DFT results

PBEsol run on LiPt3 in Pm-3m, fixed LiAu3 cell finished: average nearest-neighbor distance = 2.817 angstrom, average of the 12 shortest interatomic distances from the Pt site = 2.817 angstrom
PBEsol run on zinc-blende ZnS in F-43m, +1.5% uniaxial strain along [111], other dimensions held finished: average nearest-neighbor distance = 2.327 angstrom, minimum distance from Zn to its nearest neighbors = 2.327 angstrom, longest Zn bond length in the first coordination shell = 2.335 angstrom
r2SCAN run on HfZrTiN3(010) in Imm2, 8.9-Å-thick slab finished: average nearest-neighbor distance = 2.135 angstrom, film thickness t from the outermost nuclear positions = 6.820 angstrom, shortest interatomic distance = 2.041 angstrom
PBEsol run on Sb2TeSe2, 2D slab finished: average nearest-neighbor distance = 2.738 angstrom, height difference Δz between the highest and lowest atoms = 6.693 angstrom, a-axis lattice constant = 4.070 angstrom, b-axis lattice constant = 9.677 angstrom, mean separation ⟨d⟩ between selenium and its 3 closest neighbors = 2.811 angstrom, mean separation ⟨d⟩ between tellurium and its 3 closest neighbors = 2.971 angstrom
PBE run on ordered PtGe0.5Si0.5(100) in Pmn21, 5.5-Å-thick slab finished: average nearest-neighbor distance = 2.427 angstrom, film thickness t from the outermost nuclear positions = 3.809 angstrom, shortest interatomic distance = 2.388 angstrom
PBEsol run on diamond-cubic Ge in Fd-3m, +1.5% biaxial strain in the (001) plane, other dimensions held finished: average nearest-neighbor distance = 2.480 angstrom, minimum distance from Ge to its nearest neighbors = 2.480 angstrom, longest Ge bond length in the first coordination shell = 2.480 angstrom
PBE run on lanthanum metal, (0001)-oriented film, ~9 Å thick, outermost La replaced by Sc finished: average nearest-neighbor distance = 3.436 angstrom, height difference Δz between the highest and lowest atoms = 5.301 angstrom, substituent–host nearest-neighbor distance in the film = 3.436 angstrom
PBEsol run on scandium orthotantalate in I-4m2, fixed YTaO4 cell finished: average nearest-neighbor distance = 2.039 angstrom, average of the 4 shortest interatomic distances from the Sc site = 2.124 angstrom
PBEsol run on TaWN2 in P-6, fixed TaNbN2 cell finished: average nearest-neighbor distance = 2.063 angstrom, average first-shell bond length around the W site = 2.123 angstrom
PBEsol run on hafnium trialuminide in Pm-3m, fixed HfIr3 cell finished: average nearest-neighbor distance = 2.774 angstrom, average of the 12 shortest interatomic distances from the Al site = 2.774 angstrom